Within r2SCAN+rVV10, BaCaMgSb2 [Cmc21] is found to have a root-mean-square displacement of magnesium atoms along a at 298 K of 0.101 Å, a b-axis RMS displacement of Mg at 298 K of 0.108 Å, an rms vibrational amplitude of magnesium in the c direction at 298 K of 0.125 Å, a root-mean-square displacement of antimony atoms along a at 298 K of 0.091 Å, a b-axis RMS displacement of Sb at 298 K of 0.100 Å and an rms vibrational amplitude of antimony in the c direction at 298 K of 0.111 Å.
Within r²SCAN, HoSr₂SbO₆ [#14] is found to have a root-mean-square displacement of antimony atoms along a at 298 K of 0.052 Å, a b-axis RMS displacement of Sb at 298 K of 0.052 Å, an rms vibrational amplitude of antimony in the c direction at 298 K of 0.051 Å, a root-mean-square displacement of oxygen atoms along a at 298 K of 0.087 Å, a b-axis RMS displacement of O at 298 K of 0.091 Å and an rms vibrational amplitude of oxygen in the c direction at 298 K of 0.088 Å.
K₂SnO₆H₆ [#148] was studied in r²SCAN, where its rms vibrational amplitude of hydrogen in the c direction at 298 K equals 0.164 Å and its 298 K rms displacement ⟨u_⊥c²⟩^(1/2) of hydrogen atoms equals 0.162 Å.
Sr3CuPtO6 [C2/c] was studied in r²SCAN, where its root-mean-square displacement of platinum atoms along a at 298 K equals 0.055 Å, its b-axis RMS displacement of Pt at 298 K equals 0.059 Å, its rms vibrational amplitude of platinum in the c direction at 298 K equals 0.054 Å, its root-mean-square displacement of oxygen atoms along a at 298 K equals 0.083 Å, its b-axis RMS displacement of O at 298 K equals 0.091 Å and its rms vibrational amplitude of oxygen in the c direction at 298 K equals 0.079 Å.
GeVO₄ [#65] was studied in r2SCAN+U, where its root-mean-square displacement of germanium atoms along a at 298 K equals 0.051 Å, its b-axis RMS displacement of Ge at 298 K equals 0.059 Å, its rms vibrational amplitude of germanium in the c direction at 298 K equals 0.049 Å, its root-mean-square displacement of vanadium atoms along a at 298 K equals 0.054 Å, its b-axis RMS displacement of V at 298 K equals 0.061 Å and its rms vibrational amplitude of vanadium in the c direction at 298 K equals 0.053 Å.
Within r²SCAN, clinohedrite (CaZnSiO₄·H₂O) is found to have a root-mean-square displacement of hydrogen atoms along a at 298 K of 0.139 Å, a b-axis RMS displacement of H at 298 K of 0.147 Å, an rms vibrational amplitude of hydrogen in the c direction at 298 K of 0.153 Å, a root-mean-square displacement of silicon atoms along a at 298 K of 0.069 Å, a b-axis RMS displacement of Si at 298 K of 0.071 Å and an rms vibrational amplitude of silicon in the c direction at 298 K of 0.069 Å.
Ta₂FeO₆ [#136] was studied in r2SCAN+U, where its rms vibrational amplitude of iron in the c direction at 298 K equals 0.069 Å, its 298 K rms displacement ⟨u_⊥c²⟩^(1/2) of iron atoms equals 0.077 Å, its rms vibrational amplitude of tantalum in the c direction at 298 K equals 0.066 Å, its 298 K rms displacement ⟨u_⊥c²⟩^(1/2) of tantalum atoms equals 0.072 Å, its rms vibrational amplitude of oxygen in the c direction at 298 K equals 0.072 Å and its 298 K rms displacement ⟨u_⊥c²⟩^(1/2) of oxygen atoms equals 0.079 Å.
Within r2SCAN+U, orthorhombic perovskite CrLaO₃ is found to have a root-mean-square displacement of oxygen atoms along a at 298 K of 0.082 Å, a b-axis RMS displacement of O at 298 K of 0.078 Å and an rms vibrational amplitude of oxygen in the c direction at 298 K of 0.077 Å.
Within r²SCAN, CoLaGe [#129] is found to have an rms vibrational amplitude of lanthanum in the c direction at 298 K of 0.085 Å, a 298 K rms displacement ⟨u_⊥c²⟩^(1/2) of lanthanum atoms of 0.083 Å, an rms vibrational amplitude of cobalt in the c direction at 298 K of 0.096 Å, a 298 K rms displacement ⟨u_⊥c²⟩^(1/2) of cobalt atoms of 0.084 Å, an rms vibrational amplitude of germanium in the c direction at 298 K of 0.091 Å and a 298 K rms displacement ⟨u_⊥c²⟩^(1/2) of germanium atoms of 0.080 Å.
BeZnS₂ [#8] was studied in r²SCAN, where its root-mean-square displacement of zinc atoms along a at 298 K equals 0.095 Å, its b-axis RMS displacement of Zn at 298 K equals 0.094 Å, its rms vibrational amplitude of zinc in the c direction at 298 K equals 0.091 Å, its root-mean-square displacement of beryllium atoms along a at 298 K equals 0.090 Å, its b-axis RMS displacement of Be at 298 K equals 0.093 Å and its rms vibrational amplitude of beryllium in the c direction at 298 K equals 0.091 Å.
Within r²SCAN, Ti₁₁Se₄ [#12] is found to have a root-mean-square displacement of titanium atoms along a at 298 K of 0.073 Å, a b-axis RMS displacement of Ti at 298 K of 0.074 Å, an rms vibrational amplitude of titanium in the c direction at 298 K of 0.073 Å, a root-mean-square displacement of selenium atoms along a at 298 K of 0.067 Å, a b-axis RMS displacement of Se at 298 K of 0.064 Å and an rms vibrational amplitude of selenium in the c direction at 298 K of 0.066 Å.
Y2MoO5 [Pnma] was studied in r2SCAN+U, where its root-mean-square displacement of oxygen atoms along a at 298 K equals 0.070 Å, its b-axis RMS displacement of O at 298 K equals 0.067 Å and its rms vibrational amplitude of oxygen in the c direction at 298 K equals 0.069 Å.